DFT results

HSE06 hybrid DFT predicts that rhombohedral ScInGaCoO$_{6}$ (No. 146) has an average volume per atom of 10.5 A^3/atom.

r2SCAN meta-GGA gives monoclinic Th$_{2}$OsZn intermetallic (No. 11) a spectral extent of optical hyperbolicity of 0.00 eV and a mean imaginary dielectric constant ε₂ due to interband transitions at wavelengths of 800 to 2500 nm of 53.

HSE06 hybrid DFT predicts that the (010) surface of orthorhombic Ta$_{3}$Mo$_{2}$Rh intermetallic (No. 65) (13.4 Å film) has a calculated band-gap energy of 0.00 eV.

r2SCAN+rVV10 predicts that monoclinic Cs$_{3}$Ho$_{2}$YS$_{6}$ (cesium holmium yttrium sulfide) (No. 12) (remark: 4f levels left out) has an energy above hull (E$_{hull}$) of 3 meV atom⁻¹ and a mass density of 4.93 g/cm3.

HSE06 hybrid DFT predicts that a neutral P-site vacancy in orthorhombic Al$_{7}$P$_{2}$As$_{5}$ (No. 44) (28-atom cell, from the pure elements) has an energy of formation of 4.53 eV.

r2SCAN meta-GGA gives orthorhombic Pd$_{6}$AgZn$_{2}$ intermetallic (No. 69) a free-carrier plasma energy without interband screening of 6.05 eV, a lowest unscreened intraband plasma energy over electric-field directions of 5.93 eV, a localised surface plasmon Q factor (−ε$_{1}$/ε$_{2}$) for 633 nm light of 0.42, a fraction of incident sunlight absorbed by an opaque specimen of 35 %, a VLT (10 nm film) of 28 % and a spectral extent of optical hyperbolicity of 0.00 eV.

r2SCAN meta-GGA gives an atomically thin sheet of Hf$_{2}$V$_{2}$S$_{4}$TeSe$_{3}$ a net magnetic moment μ of 0.19 μB per atom.

HSE06 hybrid DFT gives Si on the Hf site paired with La on the Zr site in HfZrO$_{4}$ (hafnium zirconium oxide) (No. 7) (an ordered alloy) a (0/−) defect level above the top of the valence band of 0.94 eV and a (0/−) defect level below the bottom of the conduction band of 4.64 eV.

r2SCAN+D3(BJ) gives CsMgAgSe2 (Cmme) a lowest optical-branch frequency at the BZ center (negative for an imaginary mode) of 22.58 1/cm, an ε$_{∞}$ (isotropic average) of 4.569 and a polarization-averaged long-wavelength refractive index of 2.138.

PET-OMat-S (machine-learned potential) gives rhombohedral BaPt$_{3}$ intermetallic (No. 166) an average volume per atom of 25.3 A^3/atom.

HSE06 hybrid DFT predicts that cubic Ba$_{3}$PbO$_{5}$ (barium lead oxide) (No. 215) has an average volume per atom of 21.2 A^3/atom.

r2SCAN meta-GGA gives tetragonal CaLaIn$_{2}$ intermetallic (No. 123) a Ca 3d contribution to N(E$_{F}$) in states per eV per Ca atom of 0.33, a La 5d contribution to N(E$_{F}$) in states per eV per La atom of 0.84, a La 4f contribution to N(E$_{F}$) in states per eV per La atom of 0.11, an In 5s contribution to N(E$_{F}$) in states per eV per In atom of 0.040 and an In 5p contribution to N(E$_{F}$) in states per eV per In atom of 0.42.

HSE06 hybrid DFT predicts that orthorhombic RuNi$_{3}$Cu$_{4}$ intermetallic (No. 35) (+3.38% shear strain between [010] and [100]) has an average DOS within approximately ±0.2 eV of the Fermi level of 0.288 states/eV per atom, a spin polarization P close to the Fermi level of -17.99 % and a maximum site-projected spin moment of 1.459 μB.

r2SCAN meta-GGA gives rhombohedral CaSc(BO$_{3}$)$_{2}$ (No. 148) a T$_{MFA}$ of 153 K, a Θ$_{CW}$ of 153 K and a width of the magnon spectrum of 705 meV.

r2SCAN with HSE06 band edges gives F on the O site in double perovskite NaCa$_{2}$IO$_{6}$ (site 4e at 0.26 0.73 0.43) an E$_{ZPL}$ (hole capture, initial charge 0) of 3.00 eV, a lattice relaxation energy for hole capture by the 0 charge state of 1.50 eV, a mean energy of the phonons coupled to hole capture by a centre of charge 0 of 58 meV, a lower limit on the Huang–Rhys factor for hole capture by a center of charge 0 of 25.8, a classical energy barrier for hole capture by multiphonon emission at charge 0 of 0.37 eV and an emission maximum assuming radiative hole capture by a center of charge 0 of 1.50 eV.

r2SCAN meta-GGA gives orthorhombic ErPt$_{3}$Al$_{5}$ intermetallic (No. 62) a d$_{NN}$(Pt–Al) of 2.47 Å and a d$_{NN}$(Er–Pt) of 3.15 Å.

HSE06 hybrid DFT predicts that an orthorhombic TiOCl(001) slab (No. 59) (top layer Cl, then Ti, from the bulk band edges) has a conduction band minimum below the vacuum level of 4.29 eV.

r2SCAN shifted to the HSE06 gap gives orthorhombic NbOF$_{3}$ (No. 19) a n$_{∞}$ of 1.79, a clamped-ion dielectric permittivity ε(∞) of 3.21, an optical constant n at 589 nm of 1.82, a birefringence in the long-wavelength limit of 0.082, a double refraction for 589 nm light of 0.096 and an Abbe number V$_{d}$ of 33.

DD-RSH-CAM predicts that Al vacancy in Ga3Al2P3S3 (Pmm2) (remark: further charges may be stable) has a (3+/+) defect level above the top of the valence band of 0.39 eV, a (3+/+) defect level below the bottom of the conduction band of 2.57 eV, a (+/−) defect level above the top of the valence band of 1.08 eV, a (+/−) defect level below the bottom of the conduction band of 1.88 eV, a (−/2−) defect level above the top of the valence band of 2.11 eV and a (−/2−) defect level below the bottom of the conduction band of 0.85 eV.

r2SCAN meta-GGA gives cubic GdNiSb (gadolinium nickel antimonide) (No. 216) (at 600 K) a lattice thermal conductivity κ$_{L}$ of 3.2 W/(m K), an isotopically pure κ$_{ph}$ of 3.2 W/(m K), a lattice thermal conductivity κ$_{L}$ for 100 nm grains of 2.7 W/(m K), a lattice heat diffusivity of 1.7 mm²/s, a volumetric heat capacity at constant volume of 1.90 MJ/(m³ K) and a heat-capacity-weighted mean anharmonic linewidth relative to frequency (%) of 2.9.

HSE06 hybrid DFT predicts that a neutral Sn-site vacancy in trigonal La$_{6}$NiSn$_{2}$ intermetallic (No. 157) (27-atom cell) (remark: doubtful: the cells may differ in a second way, such as a distortion that only some of them made, so their differences needn't come from the stated change) has an average DOS within approximately ±0.4 eV of the Fermi level of 0.852 states/eV per atom.

HSE06 hybrid DFT gives colquiriite-type LiSrAlF$_{6}$ a calculated band-gap energy of 9.75 eV. As measured, it has an optical gap of 10.4 eV (optical absorption edge).

r2SCAN meta-GGA predicts that hexagonal Ba$_{5}$Ga$_{3}$Al$_{2}$Sn intermetallic (No. 187) has a 3p-projected electron count per Al site in the occupied bands of 2.6, an occupied Al 3p band centre relative to E$_{F}$ of -2.35 eV, a 5s-projected electron count per Sn site in the occupied bands of 1.7, an occupied Sn 5s band centre relative to E$_{F}$ of -6.60 eV, a 5p-projected electron count per Sn site in the occupied bands of 4.3 and an occupied Sn 5p band centre relative to E$_{F}$ of -1.23 eV.

r2SCAN+rVV10 with HSE06 band edges predicts that an O-site vacancy in orthorhombic Cs$_{2}$O$_{2}$ (cesium oxide) (No. 71) (in the growth that favours it most) has a ΔH$_{f}$ (E$_{F}$ = E$_{VBM}$ + E$_{g}$/2) of 0.20 eV.